{"compound": "Na₂ZnGe₂Se₆", "space_group": "I4/mcm, no. 140", "method": "r2SCAN+rVV10", "average self-force constant of Na [N/m]": 22, "average self-force constant of Zn [N/m]": 94, "average self-force constant of Ge [N/m]": 223, "average self-force constant of Se [N/m]": 116}
{"compound": "stillwellite-type PrGeBO5", "space_group": "P31", "method": "r2SCAN", "average self-force constant of Pr [N/m]": 191, "average self-force constant of Ge [N/m]": 619, "average self-force constant of B [N/m]": 473, "average self-force constant of O [N/m]": 306}
{"compound": "SrMn6O11", "space_group": "Cmc21", "method": "r2SCAN+U", "average self-force constant of Sr [N/m]": 78, "average self-force constant of Mn [N/m]": 339, "average self-force constant of O [N/m]": 197}
{"compound": "rubidium vanadyl phosphate", "space_group": "P2₁2₁2₁, no. 19", "method": "r2SCAN+U", "average self-force constant of Rb [N/m]": 40, "average self-force constant of V [N/m]": 586, "average self-force constant of P [N/m]": 1006, "average self-force constant of O [N/m]": 332}
{"compound": "CsPbF3", "space_group": "R3c", "method": "r2SCAN", "average self-force constant of Cs [N/m]": 30, "average self-force constant of Pb [N/m]": 127, "average self-force constant of F [N/m]": 43}
{"compound": "mullite-type Bi₂Fe₄O₉", "method": "r2SCAN+U", "average self-force constant of Bi [N/m]": 235, "average self-force constant of Fe [N/m]": 287, "average self-force constant of O [N/m]": 194}
{"compound": "Pr₂Tl", "space_group": "Pmmn, no. 59", "method": "r2SCAN", "average self-force constant of Pr [N/m]": 60, "average self-force constant of Tl [N/m]": 58}
{"compound": "Ca2N", "space_group": "R-3m", "method": "r2SCAN+rVV10", "average self-force constant of Ca [N/m]": 106, "average self-force constant of N [N/m]": 115}
{"compound": "Rb₆Sn₅I₆F₁₀", "space_group": "C2/m, no. 12", "method": "r2SCAN+rVV10", "average self-force constant of Rb [N/m]": 35, "average self-force constant of Sn [N/m]": 155, "average self-force constant of I [N/m]": 29, "average self-force constant of F [N/m]": 81}
{"compound": "MnSnSb₂O₈", "space_group": "Cmmm, no. 65", "method": "r2SCAN+U", "average self-force constant of Mn [N/m]": 172, "average self-force constant of Sn [N/m]": 403, "average self-force constant of Sb [N/m]": 526, "average self-force constant of O [N/m]": 227}
{"compound": "MgGa₂TeSe₃", "space_group": "P1, no. 1", "method": "r2SCAN+rVV10", "average self-force constant of Mg [N/m]": 91, "average self-force constant of Ga [N/m]": 150, "average self-force constant of Te [N/m]": 120, "average self-force constant of Se [N/m]": 124}
{"compound": "NP-LaPtSn", "method": "r2SCAN", "average self-force constant of La [N/m]": 85, "average self-force constant of Pt [N/m]": 78, "average self-force constant of Sn [N/m]": 124}